Calculated properties

[r2SCAN+D4] SrH2S2 in P-3m1, #164: unit cell volume (Z = 1) = 109.4 Å³, volume per atom = 21.87 Å³